Calculations on BaCu2O2 (I41/amd) with PBEsol, harmonic, at constant volume yield a harmonic heat capacity at 298 K by PBEsol of 107.0 J/(mol K).
With PBEsol, harmonic, at constant volume, we obtain for ThAu2Be2 (I4/mmm) (element: Au) a harmonic heat capacity at 298 K by PBEsol of 112.5 J/(mol K).